[r2SCAN meta-GGA] Ba7Zr(BO3)6(10-11) in #148, terminated by Ba over 2 O, from the bulk band edges: VBM depth below vacuum = 4.16 eV
[r2SCAN meta-GGA] silver zinc indium sulfide AgZn2InS4 in #121, (102) slab: VBM depth below vacuum = 5.93 eV
[r²SCAN+rVV10] HoAsO4 in I41/a, (001) surface (remark: 4f levels left out): VBM depth below vacuum = 7.77 eV
[r²SCAN+rVV10] C7H12Li2O11S in P-1, (1-10) surface, ending in O over H, from the bulk band edges: VBM depth below vacuum = 5.98 eV